Simulation summary

r²SCAN + SOC gives the potassium strontium cadmium antimonide K2SrCdSb2 [Pmc2_1] (remark: The undoped crystal's own electrons and holes change the coefficient by 10 μV/K or more up to 10¹⁸ per cm³ at 600 K and up to 10¹⁹ at 900 K, and the second set's often at heavier doping and lower temperature too. Those values hang on the gap, and on giving electrons and holes the same relaxation time. r2SCAN usually makes a gap too narrow. HSE06 gives these bands a gap of 0.73 eV) an intrinsic carrier concentration at 300 K of 5.4e+13 cm^-3, an intrinsic carrier concentration at 600 K of 5.3e+16 cm^-3 and an intrinsic carrier concentration at 900 K of 7.6e+17 cm^-3.
r²SCAN+rVV10 predicts that RbLi2VS4 [Ama2] has an E_hull of 4 meV/atom, an E_coh of 3.98 eV/atom and a volumetric mass density of 2.35 g/cc.
r²SCAN+rVV10 predicts that Rb4YbI6 [R-3c] has an E_hull of 0.0 meV/atom, an E_coh of 3.03 eV/atom, a volumetric mass density of 4.32 g/cc and an E_form (SOC) of -1.708 eV/atom.
DFT-HSE06 predicts that a random alloy of Cu2ZnSiSe2.5S1.5 [Pmn21] has a bandgap calculated with spin–orbit coupling (SOC) of 1.97 eV and a calculated band-gap bowing of 0.29 eV.
r²SCAN + SOC predicts that the copper zinc bromide CuZnBr3 [C2/m] has a valence-band spin-splitting energy of 0.00 meV, a valence-band linear Rashba/Dresselhaus spin-splitting coefficient of 0.00 eV Å, a spin-orbit-induced spin splitting in the conduction band of 0.00 meV and a conduction band spin splitting parameter αc of 0.00 eV Å.
DFT-r2SCAN gives a neutral vacant O site (Va_O) (site 3 of 8) in strontium calcium tin oxide Sr3CaSn4O12 [Pm] (cell size N_atoms = 40) a maximum host-atom displacement of 0.133 angstrom.
DFT-r2SCAN predicts that HfNiSb [F-43m] has an average Bader charge of Hf of 1.54 e, an average Bader charge of Ni of -0.88 e and an average Bader charge of Sb of -0.67 e.
r²SCAN+rVV10 gives Pm-3m VIr3(110) on Pna21 MgSiN2(010) a shortest interfacial contact distance of 1.79 angstrom and an interface dipole of 0.61 eV.
DFT-r2SCAN gives LaAu2GaAl intermetallic [P4/nmm] a bulk modulus K of 101 GPa.
DFT-r2SCAN gives AgGa5Se8 [C2] a bandgap pressure coefficient αP of 31.3 meV/GPa, a calculated V(dE_g/dV) of -1.27 eV, a calculated volume deformation potential of the minimum direct band gap of -1.27 eV and a bulk modulus under hydrostatic loading of 40.5 GPa.
DFT (LDA) gives the (001) face of uranium bismuth telluride UBiTe [P4/nmm] (film thickness 8.9 Å) (remark: doubtful: it includes the strain energy of another functional's geometry) an E_surf of 0.65 J/m2.
r²SCAN+rVV10 gives the thallium yttrium mercury sulfide TlYHgS3 [Cmcm] an electron m* (∥ c) of 0.22 m₀, a me* along a of 1.4 m₀ and an electron effective mass along [010] of 2.4 m₀.
r²SCAN with HSE06 band edges gives ScAs on H-terminated diamond(111) (remark: this method failed its lab check) a φBn of 2.32 eV and a φBp of 2.97 eV.
rVV10 predicts that CoFe7 intermetallic [Fm-3m] (at the lattice parameters of CoCu7) has a calculated bandgap of 0.00 eV.
DFT-r2SCAN gives CuGeF6 [P-1] a G-modulus of 29.1 GPa, a modulus of elasticity of 69.2 GPa, a lateral contraction ratio ν of 0.19, a volumetric mass density of 4.44 g/cc, a bulk modulus under hydrostatic loading of 32.3 GPa and a universal anisotropy of 2.5.
HSE03 gives In12C2P3N [P1] ((001) biaxial strain, ε = +2.4%) a calculated bandgap of 0.00 eV.
r²SCAN+rVV10 predicts that the potassium thallium protactinium telluride K3TlPa2Te6 [C2/m] has a m*_DOS (electrons) of 7.5 m₀, a NC (300 K) of 5.2e+20 cm^-3, a splitting between the lowest CB and the next like-spin CB of 0.05 eV, a m*_DOS,h of 18 m₀, an effective density of states at the valence band edge at 300 K of 1.9e+21 cm^-3 and a splitting between the top valence band and the next same-spin band of 0.03 eV.
r²SCAN+rVV10 gives the indium gallium plutonium bromide In2GaPuBr6 [R3] an in-plane (ab) electron effective mass of 26 m₀ and an electron m* (∥ c) of 22 m₀.
GW (G₀W₀@r²SCAN) predicts that SrBi2O4 [C2/m] has a calculated bandgap of 3.75 eV.
DFT-r2SCAN gives the lanthanum zinc bismuth oxide LaZnBiO [P4/nmm] an E_hull of 7 meV/atom, an E_coh of 4.45 eV/atom, a volumetric mass density of 7.98 g/cc and an E_form (SOC) of -1.806 eV/atom.
MACE-MPA-0 (machine-learned potential) predicts that Ga5N2P2As [Imm2] (-2% uniaxial strain along [010]) has a strain energy per atom of 2.296 meV/atom and a uniaxial normal stress (compression negative) of -2.087 GPa.
r²SCAN+U predicts that K2NiF4-type dirubidium manganese tetrafluoride has a m*_DOS (electrons) of 0.50 m₀, a NC (300 K) of 8.8e+18 cm^-3, a splitting between the lowest CB and the next like-spin CB of 1.57 eV, a mh* of 41 m₀, a m*_DOS,h of 25 m₀ and an effective density of states at the valence band edge at 300 K of 3.1e+21 cm^-3.
DFT-PBEsol gives the vanadium niobium silicide V4NbSi4 [I4/m] a lowest ω_opt(Γ) (< 0 if imaginary) of -174.6 cm⁻¹.
PET-OMat-S (machine-learned potential) predicts that Nb4RuAlC2 [P-6m2] has an E_f of -0.43 eV/atom.